Calculated properties

rhombohedral ZnGe(SO<sub>4</sub>)<sub>3</sub> [#161] by r2SCAN -> strongest IR peak position 952 1/cm, IR intensity of the most intense mode 2078 km/mol, total infrared absorption intensity 13086 km/mol, highest infrared-active longitudinal optical mode frequency 1316 1/cm
monoclinic Ba<sub>2</sub>Zn<sub>3</sub>F<sub>10</sub> [#12] by r2SCAN -> strongest IR peak position 205 1/cm, IR intensity of the most intense mode 413 km/mol, total infrared absorption intensity 3335 km/mol, highest infrared-active longitudinal optical mode frequency 505 1/cm
orthorhombic BiGaS<sub>3</sub> [#40] by r2SCAN+rVV10 and r2SCAN -> strongest IR peak position 153 1/cm, IR intensity of the most intense mode 611 km/mol, total infrared absorption intensity 2172 km/mol, highest infrared-active longitudinal optical mode frequency 399 1/cm
SrPdPt2O6 [Cmmm] by r2SCAN -> strongest IR peak position 618 1/cm, IR intensity of the most intense mode 1509 km/mol, total infrared absorption intensity 4397 km/mol, highest infrared-active longitudinal optical mode frequency 668 1/cm
trigonal WMo<sub>2</sub>Te<sub>4</sub>Se<sub>2</sub> [#156] by r2SCAN+rVV10 and r2SCAN -> strongest IR peak position 241 1/cm, IR intensity of the most intense mode 331 km/mol, total infrared absorption intensity 620 km/mol, highest infrared-active longitudinal optical mode frequency 296 1/cm
tetragonal AlVSbO<sub>6</sub> [#102] by r2SCAN+U and HSE06 -> strongest IR peak position 258 1/cm, IR intensity of the most intense mode 2197 km/mol, total infrared absorption intensity 11195 km/mol, highest infrared-active longitudinal optical mode frequency 842 1/cm
Ca2ZnSbAs [P21/m] by r2SCAN+rVV10 and r2SCAN -> strongest IR peak position 203 1/cm, IR intensity of the most intense mode 403 km/mol, total infrared absorption intensity 1568 km/mol, highest infrared-active longitudinal optical mode frequency 290 1/cm
monoclinic LiAlAs<sub>2</sub>O<sub>7</sub> [#5] by r2SCAN -> strongest IR peak position 847 1/cm, IR intensity of the most intense mode 1046 km/mol, total infrared absorption intensity 7404 km/mol, highest infrared-active longitudinal optical mode frequency 1042 1/cm
trigonal BaCa<sub>2</sub>P<sub>2</sub> [#164] by r2SCAN+rVV10 and r2SCAN -> strongest IR peak position 250 1/cm, IR intensity of the most intense mode 1485 km/mol, total infrared absorption intensity 2490 km/mol, highest infrared-active longitudinal optical mode frequency 324 1/cm